HSE06 gives FeRe2O8 [P-3m1, #164] a HSE06 band gap of 1.47 eV.

PBEsol gives BeSO4 [I-4, #82] (+2.4% (001) biaxial strain) (remark: doubtful) a hole effective mass mh* harmonically averaged over directions of 5.726 m₀.

r²SCANh gives BeTiN2 [C2/m, #12] an average volume per atom of 8.7 Å3/atom.

PBEsol predicts that rock-salt HfC [Fm-3m] (-1.5% uniaxial strain along [001]) has an electronic density of states near the Fermi level (within about 0.2 eV) of 0.143 states/eV per atom, a directionally averaged bare plasma frequency of 3.537 eV, a Drude ħω_p (ab-plane component) of 3.546 eV, an ωp ∥ c of 3.517 eV, a directionally averaged resistivity–mean free path product of 27.86 10⁻¹⁶ Ω m² and a (ρλ)_ab of 27.46 10⁻¹⁶ Ω m².

Boltzmann equation in PET-MAD, on a structure that the potential relaxed and DFT didn't gives Ag2CdSiO4 [P2/c, #13] (temperature: 300) a directionally averaged lattice contribution to the thermal conductivity at 300 K (MLFF + BTE) of 1.94 W m-1 K-1, a largest principal value of the lattice thermal conductivity tensor at 300 K (machine learning interatomic potential, phonon BTE) of 2.70 W m-1 K-1, a LTC in the most thermally resistive direction at 300 K from the phonon Boltzmann equation with MLIP force constants of 1.47 W m-1 K-1, a highest-to-lowest directional ratio of lattice thermal conductivity κl at 300 K obtained by solving the BTE with a machine learning potential (MLP) of 1.84, a κL,avg (300 K, isotopically pure, BTE, MLIP) of 1.95 W m-1 K-1 and an average phonon linewidth as a percentage of frequency at 300 K from a BTE calculation with a machine learning potential (MLP) of 3.5 %.

TPSS gives B2 YCu an electronic density of states near the Fermi level (within about 0.2 eV) of 0.584 states/eV per atom and a Fermi-surface average of vF of 5.817 10⁵ m/s.

mBJ predicts that ScSbO4 [Cmmm, #65] (shear strain of +1.8% between the [001] and [010] directions) has a computed Eg (direct) of 2.965 eV.

PBEsol predicts that Y2C [R-3m] (at 1.5 GPa) has a (ρλ)_ab of 13.59 10⁻¹⁶ Ω m² and a c-axis resistivity–mean free path product of 28.85 10⁻¹⁶ Ω m².